Simulation summary

When Al2Nb3W3C4 in P3m1 is calculated with GGA-PBEsol, the cell volume (12 atoms) is 152.5 Å³ and the volume per atom is 12.71 Å³.
We ran r²SCAN on La2Pd3Zn4Al in P-4m2 and found that its cell volume is 194.3 Å³, its number of atoms in the cell is 10 and its volume per atom is 19.43 Å³.
We ran r²SCAN on Ca4I3Cl5 in R3 and found that its cell volume (hexagonal axes) is 1094 Å³, its number of formula units Z is 3 and its volume per atom is 30.40 Å³.
When ordered Mg0.5Zn0.5Pt in I4/mmm is calculated with r²SCAN, the cell volume (8 atoms) is 117.8 Å³ and the volume per atom is 14.73 Å³.
We ran r2SCAN+rVV10 on Y4Cu3Zn in P4/mmm and found that its cell volume (Z = 1) is 167.5 Å³.
We ran revPBE on Sn3Ce in Pm-3m and found that its cell volume (Z = 1) is 107.6 Å³ and its volume per atom is 26.90 Å³.
When Sn8La2SrBa5 in I4/mmm is calculated with GGA-PBEsol, the cell volume is 1084 Å³ and the number of formula units Z is 2.
When GaTl3F6 in R-3 is calculated with r2SCAN+rVV10, the cell volume (hexagonal axes, Z = 3) is 519.6 Å³.
We ran HSE on Hf2InC MAX phase in P63/mmc and found that its cell volume (Z = 2) is 141.1 Å³.
We ran r²SCAN on TlRb2I3 in P-3m1 and found that its cell volume is 248.9 Å³ and its number of atoms in the cell is 6.
We ran PBE+D3(BJ) on PtHfS2Se2 in C2/m and found that its cell volume (Z = 2) is 252.1 Å³.
When Sn4Al4Sc3Y in Cm is calculated with SevenNet-0 (machine-learned potential), the cell volume is 529.8 Å³, the number of atoms in the cell is 24 and the volume per atom is 22.08 Å³.
We ran BEEF-vdW on Bi2O2Se in I4/mmm and found that its cell volume is 195.3 Å³ and its number of atoms in the cell is 10.
When CdSnPb2Se4 in Pm is calculated with GGA-PBEsol, the cell volume is 242.1 Å³ and the number of atoms in the cell is 8.
We ran r²SCAN on WZnMg2N4 in Pmn2_1 and found that its cell volume (16 atoms) is 202.1 Å³ and its volume per atom is 12.63 Å³.
When In2Eu in Imma is calculated with GGA-PBEsol, the cell volume is 320.9 Å³, the number of formula units Z is 4 and the volume per atom is 26.74 Å³.